Calculated properties

Within r²SCAN+U, Ca4Ni3CoSi8O24 in P2 is found to have an effective density of valence states at 300 K of 5.9e+20 per cm³, a distance to the next valence band of its spin of 0.00 eV and a distance to the valence top of the other spin of 0.38 eV.
B-site Si in α-Li3BO3 was studied in r²SCAN with HSE06 band edges, where its zero phonon line (hole capture at charge -1) equals 4.57 eV, its relaxation energy (hole capture at charge -1) equals 1.95 eV, its mean phonon energy (hole capture at charge -1) equals 86 meV, its lower bound on the Huang Rhys factor (hole capture at charge -1) equals 22.6, its classical barrier to nonradiative capture (hole capture at charge -1) equals 0.88 eV and its emission peak if radiative (hole capture at charge -1) equals 2.62 eV.
Within DFT (PBEsol), Na2LiRhH6 in P-3m1 (+1.6% biaxial strain in the (0001) plane) is found to have an energy relative to the unstrained cell of 1.000 meV/atom and a mean in-plane stress, positive in tension of 0.905 GPa.
La13Zn2 in P-1, No. 2 was studied in r2SCAN meta-GGA, where its mean Bader basin volume (La) equals 35.4 Å³ and its mean Bader basin volume (Zn) equals 31.2 Å³.
Within r²SCAN+rVV10, CsK2TaTe4 in I-42m, No. 121 is found to have a theoretical band gap of 1.4 eV.
Within r²SCAN+rVV10, amorphous 78.3HfO2·15.9TiO2·5.8Sc2O3 (remark: a learned potential made the glass; this method failed its lab check; its conductivities tend to be low) is found to have a Allen-Feldman thermal conductivity at 300 K of 0.868 W/(m K) and a thermal diffusivity at 300 K of 0.335 mm²/s.
CaPtF6 in R-3 was studied in r2SCAN meta-GGA, where its electron Frohlich coupling equals 7.33 and its mean longitudinal polar phonon equals 51 meV.
Within optB86b-vdW, PbGe2Si5 in R3m (remark: doubtful: it includes the strain energy of another functional's geometry) is found to have a formation energy of 0.2 eV per atom.